Computed values

According to DFT-r2SCAN, Y4AgIn3 in Im-3m has a r2SCAN resistivity of a square wire of width 8 nm at room temperature of 69.0 μΩ-cm.
According to r2SCAN+rVV10, C₂₂H₂₄O₁₆Sm₂ in No. 2 has an elastic modulus c24 of 2.3 GPa, an elastic modulus c25 of 2.4 GPa, an elastic modulus c26 of -5.2 GPa, an elastic modulus c34 of 12.4 GPa, an elastic modulus c35 of 6.1 GPa and an elastic modulus c36 of 3.1 GPa.
At the DFT-r2SCAN level, Mn12 Nb1 in No. 119 shows a shortest Mn–Mn distance of 2.46 angstrom and a d_NN(Nb–Mn) of 2.99 angstrom.
At the MS0 level, Mo1 O2 Sn1 in No. 12 (remark: doubtful: it includes the strain energy of another functional's geometry) shows a formation energy of -1.27 eV atom⁻¹.
At the r2SCAN with HSE06 band edges level, La on Sr's site in Sr4Ta2O9 in P63/m (site 2b at 0 0 0, in the growth that favours it most) (remark: further charges may be stable) shows a formation energy for E_F in the middle of the band gap of -1.20 eV.
At the DFT-r2SCAN level, Cs2PaW3O12 in R-3m shows a density of states at the Fermi level of 0.37 per eV per atom.
According to r2SCAN with HSE06 band edges, O vacancy in NdBi2O4I in P4/mmm (in the growth that favours it most) (remark: further charges may be stable) has a formation energy in the +2 charge state with the Fermi level at the valence band maximum of -2.26 eV.
According to DFT-r2SCAN, La4Ag2N in C2/m has a La-5d N(E_F) per eV per La atom of 0.87, a La-4f N(E_F) per eV per La atom of 0.079, an Ag-4d N(E_F) per eV per Ag atom of 0.038 and a N-2p N(E_F) per eV per N atom of 0.10.
According to DFT-r2SCAN, a (331)-oriented surface of pyrochlore Lu₂Zr₂O₇ has an E_surf of 1.05 J/m^2.
According to DFT-r2SCAN, O5 Ru2 in No. 12 has a m_e* (DOS) of 6.7 m_0, a conduction band effective density of states N_c at room temperature of 4.3e+20 cm^-3, an energy separation to the next conduction band of the same spin of 0.42 eV, a hole effective mass m_p* of 1.5 m_0, a hole density-of-states effective mass of 3.7 m_0 and a 300 K effective density of valence-band states N_V of 1.8e+20 cm^-3.
According to r2SCAN+SOC, Cd2 Cu1 In1 S4 in No. 121 (remark: The undoped crystal's own electrons and holes change the coefficient by 10 μV/K or more up to 10¹⁸ per cm³ at 600 K and up to 10¹⁹ at 900 K, and the second set's often at heavier doping and lower temperature too. Those values, of which some even have their sign reversed, hang on the gap, and on giving electrons and holes the same relaxation time. r2SCAN usually makes a gap too narrow. HSE06 gives these bands a gap of 1.47 eV) has an intrinsic a-axis conductivity normalised by the relaxation time τ at 600 K of 0.020 ×10¹⁸ per Ω m s, an intrinsic a-axis conductivity normalised by the relaxation time τ at 900 K of 0.25 ×10¹⁸ per Ω m s, a conductivity-to-relaxation-time ratio (undoped, c direction, 600 K) of 0.019 ×10¹⁸ per Ω m s and a conductivity-to-relaxation-time ratio (undoped, c direction, 900 K) of 0.25 ×10¹⁸ per Ω m s.
At the a dielectric-dependent hybrid+SOC level, β-Al0.75In0.25GaO3/β-Al0.5Ga1.5O3 on β-Ga2O3(−201) shows a conduction band offset (second layer relative to the first layer) of -0.193 eV, a calculated band gap of the first layer of 5.527 eV and a calculated band gap of the second layer of 5.409 eV.